We ran DFT-r2SCAN on CaCu3Zn2 [Cmcm] and found that its average net Bader charge per Ca atom is 1.42 e, its average net Bader charge per Cu atom is -0.41 e and its average net Bader charge per Zn atom is -0.10 e.
When PtAlTeO6 [P4_2nm] is calculated with DFT-r2SCAN, the average net Bader charge per Pt atom is 1.64 e, the average net Bader charge per Al atom is 2.59 e, the average net Bader charge per Te atom is 2.96 e and the average net Bader charge per O atom is -1.20 e.